| Formula | Space group | Method | Interband contribution to ε_2 at 3 eV | Interband contribution to ε_2 at 5 eV |
|---|---|---|---|---|
| SrNi2Si2N | I4/mmm | r²SCAN | 7.1 | 6.4 |